Simulation summary

When AgF (Pm-3m) is calculated with HSE, the theoretical least direct gap is 2.29 eV, the theoretical band gap with spin-orbit coupling is 1.18 eV and the theoretical least direct gap with spin-orbit coupling is 2.04 eV. As measured, AgF (Fm-3m) has a smallest direct gap of 4.63 eV (single crystal, direct transition at zone centre). As measured, AgF (rocksalt, Fm-3m) has a band gap of 2.8 eV (indirect).

We ran r2SCAN+rVV10 on face-centered cubic Rh(100) on a hexagonal ZnO(11-20) substrate (remark: this method failed a lab check: work of separation) and found that its work of separation is 2.00 J/m².

We ran r²SCAN on Ca2Pt3Zn (R-3m, No. 166) and found that its mean Bader basin volume (Ca) is 12.9 Å³, its mean Bader basin volume (Pt) is 23.6 Å³ and its mean Bader basin volume (Zn) is 13.5 Å³.

We ran SevenNet-l3i5 (machine-learned potential) on AgRhS2 (R-3m, No. 166) and found that its lowest optical phonon at the zone centre (negative if imaginary) is 52.76 cm⁻¹.

When cubic ScAl3(100) on a hexagonal MoN(10-10) substrate is calculated with r2SCAN+rVV10, the work of separation is 3.50 J/m², the shortest distance across is 1.97 Å and the contact potential is -0.693 eV.

When holes in Ag2BeGeSe4 (I-4) is calculated with r2SCAN + spin-orbit coupling (remark: The undoped crystal's own electrons and holes change the coefficient by 10 μV/K or more up to 10¹⁸ per cm³ at 900 K, and the second set's often at heavier doping and lower temperature too. Those values hang on the gap, and on giving electrons and holes the same relaxation time. r2SCAN usually makes a gap too narrow. HSE06 gives these bands a gap of 1.63 eV), the Seebeck coefficient at 900 K (doping 1e+18 per cm³) is 719 μV/K, the Seebeck coefficient at 900 K (doping 1e+19 per cm³) is 556 μV/K, the Seebeck coefficient at 900 K (doping 1e+20 per cm³) is 362 μV/K and the Seebeck coefficient at 900 K (doping 1e+21 per cm³) is 181 μV/K.

We ran r²SCAN on TiPd8Al2 (Immm) and found that its unscreened plasma energy of free electrons is 3.92 eV, its least unscreened plasma energy over polarisations is 3.39 eV, its plasmonic quality −ε1/ε2 at 633 nm is 0.07, its sunlight absorbed by an opaque piece is 38 %, its daylight through a 10 nm film is 15 % and its width of hyperbolic range is 0.00 eV.

We ran Boltzmann equation in r2SCAN on perovskite LaLuO3 (temperature: 300) and found that its mean lattice thermal conductivity in r2SCAN at 300 K is 2.83 W/(m K), its lattice thermal conductivity in its worst direction at 300 K by the Boltzmann equation in r2SCAN is 2.79 W/(m K), its ratio of the best direction's lattice thermal conductivity to the worst's at 300 K by the Boltzmann equation in r2SCAN is 1.04, its mean width of the phonons, as a share of their frequency, in r2SCAN at 300 K is 4.1 % and its share of the lattice thermal conductivity that is tunnelling between modes at 300 K by the Boltzmann equation in r2SCAN is 16.00 %.